Computed values

Calculations on BiI₆In₂Na (R3, No. 146) with PBEsol yield a lowest q = 0 optical phonon frequency ν_opt (minus sign if imaginary) of 25.28 1/cm, a mean electronic dielectric constant ε_∞ of 5.807 and a directionally averaged long-wavelength refractive index of 2.410. With HSE06+SOC, we obtain for AlNi₂SbTi₂ (I4̄2d, No. 122) a thermopower S (undoped, a direction, 600 K) of -367 uV/K, a thermopower S (undoped, a direction, 900 K) of -293 uV/K, a Seebeck coefficient S_c of the undoped material at 600 K of -400 uV/K and a Seebeck coefficient S_c of the undoped material at 900 K of -314 uV/K.